Task: estimate the r2SCAN meta-GGA result for ordered Ba₀.₂Ca₀.₈Pd (P4/mmm, tetragonal).
Answer: reflectance (450 nm) 46 %, reflectance (550 nm) 64 %, reflectance (633 nm) 68 % and reflectance (650 nm) 69 %

Q: What does r2SCAN meta-GGA give for AgAu₂Zn₂ (C2/m, monoclinic)?
A: The reflectance (450 nm) is 68 %, the reflectance (550 nm) is 72 %, the reflectance (633 nm) is 78 % and the reflectance (650 nm) is 80 %.

Q: What does r2SCAN meta-GGA give for TiCu₃Au₄ (Pmma, orthorhombic)?
A: The reflectance (450 nm) is 66 %, the reflectance (550 nm) is 59 %, the reflectance (633 nm) is 58 % and the reflectance (650 nm) is 57 %.

Task: estimate the r2SCAN meta-GGA result for Nb₄NiSi (I422, tetragonal).
Answer: reflectance (450 nm) 53 %, reflectance (550 nm) 56 %, reflectance (633 nm) 52 % and reflectance (650 nm) 53 %